[r2SCAN+rVV10] K4HfSe4 (P42/nmc): net magnetic moment = 0.00 μB per formula unit
[DFT (r2SCAN)] KLaHfO4 (P4/nmm): total magnetic moment = 0.00 μB/formula unit
[DFT (r2SCAN)] Na2RuOsO6 (R-3): total spin moment = 0.00 μB/formula unit
[DFT (r2SCAN)] BaAu2 (P6/mmm): net magnetic moment = 0.00 μB per formula unit